BYF (space group I-42m, #121) was studied in r2SCAN, where its nearest-neighbour Y–F distance equals 2.09 Å and its nearest-neighbour Ba–F distance equals 2.51 Å. Within r²SCAN+rVV10 with HSE06 band edges, P-43m Cu3TaS4(110) on Fm-3m CeO2(110) is found to have a barrier height for holes going from the film to the substrate of 1.51 eV and a barrier height for electrons going from the substrate to the film of 0.880 eV. P2Se7 (space group P21/c) was studied in r²SCAN+rVV10, where its avg. Bader vol. (P) equals 15.1 Å^3 and its avg. Bader vol. (Se) equals 31.6 Å^3. Rh2SiTa (space group Cmcm, #63) was studied in r2SCAN, where its electric field gradient V_zz at Rh equals 4.98 ×10²¹ V/m², its EFG asymmetry (Rh) equals 0.34, its electric field gradient V_zz at Ta equals 4.90 ×10²¹ V/m², its EFG asymmetry (Ta) equals 0.77, its magnitude of C_Q(Ta) equals 376 MHz and its Ta NQR frequency ν_NQR (highest line) equals 75.4 MHz. Within r²SCAN+rVV10 with HSE06 band edges, a N_{Te} center in NaCl-type strontium monotelluride (remark: further charges may be stable) is found to have a 0–0 transition energy for electron capture starting from charge state 0 of 1.52 eV, a Franck-Condon shift d_FC for capture of an electron by a center of charge 0 of 0.60 eV, a mean energy of the phonons coupled to electron capture by a center of charge 0 of 14 meV, a lower bound on the HR factor for electron capture at charge 0 of 43.0, a classical ΔE_b for nonradiative electron capture at charge 0 of 0.35 eV and an E_em (radiative e⁻ capture, initial charge 0) of 0.92 eV. Nb15AgB16 (space group Cmm2) was studied in r2SCAN, where its mean atomic volume equals 11.4 Å³/atom. As measured, unstrained AgAlTe2 (I-42d) has a band gap of 2.27 eV. silver aluminum ditelluride (space group I-42d, #122) (+3% biaxial strain in the (100) plane, other dimensions held) was studied in HSE06, where its computed direct band gap equals 1.852 eV, its directionally averaged hole effective mass (harmonic mean) equals 0.350 m₀, its E_strained − E_unstrained equals 16.04 meV per atom and its mean in-plane normal stress in the tension-positive convention equals 2.568 GPa. Within r²SCAN with spin-orbit coupling in second variation, Al2Fe5Os (space group Immm, #71) is found to have an orbital moment m_L of the most magnetic atom calculated with r²SCAN of 0.109 μ_B. Experimentally, Rb2S3 (Cmc21) has a density of 2.68 g/cm³. dirubidium trisulfide (space group Cmc21, #36) was studied in r²SCAN+rVV10, where its convex hull distance ΔE_hull equals 0.0 meV per atom, its cohesive energy of the solid equals 3.15 eV/atom and its D_calc equals 3.01 g/cc. Within r2SCAN, BNiPd2 (space group Pmma, #51) is found to have an avg. Bader vol. (Ni) of 9.3 Å^3, an avg. Bader vol. (Pd) of 15.0 Å^3 and an avg. Bader vol. (B) of 6.9 Å^3. Within r2SCAN, CuNi5Rh2 (space group I4/mmm, #139) is found to have a Bader partial charge averaged over Ni sites of 0.06 e, a Bader partial charge averaged over Rh sites of -0.17 e and a Bader partial charge averaged over Cu sites of 0.02 e. Ca4AuInN2 (space group Amm2) was studied in r2SCAN, where its ω_p equals 2.16 eV, its v_F,rms equals 4.00 ×10⁵ m/s, its resistivity–mean free path product (ρλ) equals 51.5 ×10⁻¹⁶ Ω m², its minimum plasma frequency equals 0.48 eV, its maximum Drude plasma frequency equals 3.01 eV and its resistivity scaling figure of merit ρλ for the best axis equals 31.1 ×10⁻¹⁶ Ω m². Within PBEsol, VNb4N5 (space group P-6m2) (remark: doubtful) is found to have a ρ(300 K) of 32.4 micro-ohm cm. A Ta_{Bi} center in α-bismuth orthotantalate was studied in HSE06, where its (−/2−) double acceptor level above the valence band equals 3.73 eV and its (−/2−) double acceptor level below the conduction band equals 0.72 eV. Within r2SCAN, Ni2SiO4 (space group Fd-3m) (-1.5% uniaxial strain along [111], other dimensions held) is found to have a CBM effective mass of 1.50 m₀. Within PET-MAD-S 1.6 (machine-learned potential), PbCd2S2Se (space group Cmc21) is found to have a lowest Γ-point phonon frequency excluding acoustic modes (imaginary reported as negative) of 36.28 cm-1.